Calculations on the francium platinum hydride Fr$_2$PtH$_2$ [I4/mmm] with DFT-PBEsol yield a cell volume V (10 atoms) of 259.2 Å³.

With DFT-r2SCAN, we obtain for intermetallic Pd$_3$CuZn$_{12}$ [P4/mmm] a cell volume V of 218.9 Å³ and a number of formula units Z of 1.

Calculations on In$_2$Te$_2$BrCl [Pm] with optB86b-vdW yield a cell volume V of 413.9 Å³ and a number of formula units Z of 2.

With DFT-r2SCAN, we obtain for LaSF [P63/mmc] a cell volume V of 117.3 Å³ and a number of formula units Z of 2.

Calculations on the strontium yttrium chromium oxide Sr$_2$YCrO$_5$ [P4/nmm] with r2SCAN+U yield a cell volume V of 254.9 Å³ and a number of formula units Z of 2.

Calculations on intermetallic Mo$_8$Co [I4/mmm] with PET-OMat-S (machine-learned potential) yield a cell volume V of 275.7 Å³ and a number of formula units Z of 2.

With DFT-HSE06, we obtain for Al$_3$PAs$_2$ [C2/m] a cell volume V (12 atoms) of 208.2 Å³.

With DFT-PBEsol, we obtain for the titanium sulfide Ti$_2$S$_3$ [Immm] a cell volume V of 166.1 Å³ and a number of atoms in the cell of 10.

With DFT-r2SCAN, we obtain for intermetallic CrFe$_4$Co [F$\bar{4}$3m] a cell volume V (24 atoms) of 299.7 Å³.

With OFR2, we obtain for intermetallic Mn$_2$AlPb [I4mm] a cell volume V of 125.7 Å³, a number of atoms in the cell of 8 and a volume per atom of 15.71 Å³.

Calculations on the nickel zinc silicide Ni$_3$Zn$_3$Si [R$\bar{3}$m] with PET-OMat-S (machine-learned potential) yield a cell volume V (hexagonal axes, Z = 3) of 273.5 Å³.

With SOGGA11, we obtain for Ta3PbC [Cmcm] a cell volume V of 353.3 Å³ and a number of atoms in the cell of 20.

Calculations on CdZrO$_2$Se [P4/mmm] with MACE-MPA-0 (machine-learned potential) yield a cell volume V (5 atoms) of 95.65 Å³.

With DFT-HSE06, we obtain for Lu4Si3GeO14 [R-3m] a cell volume V (hexagonal axes) of 663.8 Å³ and a number of formula units Z of 3.

Calculations on La4Y2O9 [C2/m] with WC yield a cell volume V of 456.7 Å³, a number of formula units Z of 2 and a volume per atom of 15.22 Å³.

Calculations on ferroelectric LiTaO3 [R3c] with DFT-r2SCAN yield a cell volume V (hexagonal axes, 30 atoms) of 315.3 Å³.